At the HSE level, hexagonal KAu (P-6m2, No. 187) shows a computed smallest direct gap of 2.700 eV.